r2SCAN meta-GGA gives a single arsenic impurity atom in V3GeN (space group Cmcm, No. 63) (remark: it replaces Ge) a heat of solution at saturation of 0.22 eV and a change of volume of 0.1 Å³ per solute atom.
r2SCAN meta-GGA predicts that a single aluminum impurity atom in L12 FePt3 (space group Pm-3m, No. 221) (remark: it replaces Fe) has a heat of solution at saturation of -0.01 eV and a change of volume of 0.3 Å³ per solute atom.
r2SCAN meta-GGA gives a single silicon impurity atom in YB4 (yttrium tetraboride) (space group P4/mbm, No. 127) (remark: it replaces B) a heat of solution at saturation of 0.86 eV and a change of volume of 10.8 Å³ per solute atom.
r2SCAN meta-GGA gives a single aluminum impurity atom in MgNi3B2 (space group P6422, No. 181) (remark: it replaces Mg) a heat of solution at saturation of 0.29 eV and a change of volume of -1.7 Å³ per solute atom.
r2SCAN meta-GGA gives a single silicon impurity atom in Ta2Ge (space group Pnma, No. 62) (remark: it replaces Ge) a heat of solution at saturation of 0.15 eV and a change of volume of -1.9 Å³ per solute atom.
r2SCAN meta-GGA gives a single copper impurity atom in β-Mg17Al12 (remark: it replaces Al) a heat of solution at saturation of 0.48 eV and a change of volume of -8.6 Å³ per solute atom.
r2SCAN meta-GGA predicts that a single silicon impurity atom in Ti4BN2 (space group Cmcm, No. 63) (remark: it replaces B) has a heat of solution at saturation of 0.63 eV and a change of volume of 7.6 Å³ per solute atom.
r2SCAN meta-GGA gives a dilute Te solute in Ti7VN8 (space group Fm-3m) (remark: it replaces Ti) a heat of solution at saturation of 7.12 eV and a change of volume of 9.6 Å³ per solute atom.
r2SCAN meta-GGA predicts that a single gallium impurity atom in C54 titanium disilicide (space group Fddd, No. 70) (remark: it replaces Si) has a heat of solution at saturation of 0.49 eV and a change of volume of 3.5 Å³ per solute atom.
r2SCAN meta-GGA gives a single copper impurity atom in β-divanadium nitride (remark: it replaces V) a heat of solution at saturation of 2.20 eV and a change of volume of 0.6 Å³ per solute atom.
r2SCAN meta-GGA predicts that a single ruthenium impurity atom in ordered TiGe0.5Si1.5 (space group C2221, No. 20) (remark: it replaces Ti) has a heat of solution at saturation of 0.73 eV and a change of volume of -5.3 Å³ per solute atom.
r2SCAN+rVV10 predicts that a dilute Cu solute in Nb2PdS6 (space group C2/m) (remark: it replaces Pd) has a heat of solution at saturation of 0.66 eV, a change of volume of -1.5 Å³ per solute atom and a solute moment of 0.1 μB.
r2SCAN meta-GGA gives a single gallium impurity atom in Ti3P-type Nb3Si (space group P42/n, No. 86) (remark: it replaces Si) a heat of solution at saturation of 0.43 eV and a change of volume of 2.1 Å³ per solute atom.
r2SCAN meta-GGA gives a single bismuth impurity atom in Ti2AlC MAX phase (space group P63/mmc, No. 194) (remark: it replaces Al) a heat of solution at saturation of -0.55 eV and a change of volume of 3.8 Å³ per solute atom.
r2SCAN meta-GGA predicts that a single copper impurity atom in inverse perovskite Ti3InN (remark: it replaces In) has a heat of solution at saturation of 0.11 eV and a change of volume of -7.6 Å³ per solute atom.
r2SCAN meta-GGA predicts that a single gallium impurity atom in NiAs-type platinum monobismuthide (remark: it replaces Bi) has a heat of solution at saturation of 0.51 eV and a change of volume of -11.3 Å³ per solute atom.
r2SCAN meta-GGA predicts that a single aluminum impurity atom in Heusler MgPd2Sb (remark: it replaces Sb) has a heat of solution at saturation of 0.27 eV and a change of volume of -8.3 Å³ per solute atom.
r2SCAN meta-GGA predicts that a single rhodium impurity atom in Mn7Pd9 (space group I4/mmm, No. 139) (remark: it replaces Pd) has a heat of solution at saturation of 0.22 eV and a change of volume of -1.2 Å³ per solute atom.
r2SCAN+rVV10 predicts that a single indium impurity atom in HfTe3 (hafnium tritelluride) (space group P21/m, No. 11) (remark: it replaces Hf) has a heat of solution at saturation of 1.19 eV and a change of volume of 13.0 Å³ per solute atom.
r2SCAN+rVV10 predicts that a dilute B_Se center in 3R-niobium diselenide has a heat of solution at saturation of 2.92 eV and a change of volume of 0.8 Å³ per solute atom.
r2SCAN meta-GGA gives a single iron impurity atom in marcasite-type cobalt diselenide (remark: it replaces Co) a heat of solution at saturation of 0.19 eV, a change of volume of -2.7 Å³ per solute atom and a solute moment of 0.1 μB.